compound	space group	system	theory	result	measured
BaGa2O4	Ama2	-	DFT-r2SCAN	heat capacity at 50 K and constant volume 34.3 J/(mol K); heat capacity at 100 K and constant volume 70.7 J/(mol K); heat capacity at 200 K and constant volume 113.4 J/(mol K); heat capacity at 298 K and constant volume 136.5 J/(mol K); heat capacity at 600 K and constant volume 162.4 J/(mol K); heat capacity at 1000 K and constant volume 170.1 J/(mol K)	-
Fe$_6$ScAlN	P4mm	SL with (m, n) = (1, 1)	PBEsol+DMFT	electronic specific heat coefficient 164.43 mJ/(mol K²)	-
antifluorite sodium oxide (Na2O)	-	-	DFT (LDA)	coefficient of linear expansion at 300 K averaged over the three principal axes 22.90 10⁻⁶/K; overall Grueneisen parameter (T = 300 K) 1.433; constant-pressure heat capacity at 300 K 67.80 J/(mol K); S_298.15 70.50 J/(mol K)	heat capacity 69.1 J/(mol K) (298 K), standard entropy 72.8 J/(mol K) (298 K)
1T-Nb$_2$CS$_2$	-	sheared by +2.25% between the [1-100] and [0001] axes	PBEsol+DMFT	electronic specific heat coefficient 3.480 mJ/(mol K²)	-
Sc2NiRu5B2	P4/mbm	-	DFT-r2SCAN	convex hull distance ΔE$_{hull}$ 50 meV per atom; cohesive energy (E$_{coh}$) 6.12 eV/atom; N(E$_F$) 0.82 per eV per atom; bare linear specific-heat coefficient γ$_b$ 19.3 mJ/(mol K²); crystal density 8.81 g/cc	-
Sc2CoSi2	P4/mbm	(100) surface, 6.1 Å film	PBEsol+DMFT	electronic specific heat coefficient 11.790 mJ/(mol K²)	-
ordered Sn$_{0.5}$Si$_{0.5}$O$_2$	P2/c	-	PET-OMAD-S (machine-learned potential)	lowest Γ-point phonon frequency excluding acoustic modes (imaginary reported as negative) 152.3 cm⁻¹; coefficient of linear expansion at 300 K averaged over the three principal axes 4.669 10⁻⁶/K; overall Grueneisen parameter (T = 300 K) 1.130; constant-pressure heat capacity at 300 K 50.40 J/(mol K); S_298.15 39.90 J/(mol K)	-
PdNi$_3$	R-3m	(10-10) surface, 3.7 Å thin film	PBEsol+DMFT	electronic specific heat coefficient 184.76 mJ/(mol K²)	-
γ-titanium monohydride (TiH)	P4$_2$/mmc	-	DFT-r2SCAN	convex hull distance ΔE$_{hull}$ 0.0 meV per atom; cohesive energy (E$_{coh}$) 3.93 eV/atom; N(E$_F$) 0.44 per eV per atom; bare linear specific-heat coefficient γ$_b$ 2.06 mJ/(mol K²); crystal density 4.10 g/cc	-
Ca$_4$Bi$_3$	I-43d	-	r2SCAN+rVV10	convex hull distance ΔE$_{hull}$ 0.0 meV per atom; cohesive energy (E$_{coh}$) 3.39 eV/atom; N(E$_F$) 0.71 per eV per atom; bare linear specific-heat coefficient γ$_b$ 11.76 mJ/(mol K²); crystal density 5.92 g/cc; ΔE$_f$ with SOC -1.046 eV/atom	-
Y$_4$NiCu$_3$	Pmm2	-	DFT-r2SCAN	convex hull distance ΔE$_{hull}$ 9 meV per atom; cohesive energy (E$_{coh}$) 4.38 eV/atom; N(E$_F$) 0.71 per eV per atom; bare linear specific-heat coefficient γ$_b$ 13.36 mJ/(mol K²); crystal density 5.94 g/cc	-
Ge$_3$MoN$_3$	P-1	-	PET-MAD, harmonic, at constant volume, on a structure that the potential relaxed and DFT didn't	MLIP harmonic C$_V$(298 K) 130.2 J/(mol K)	-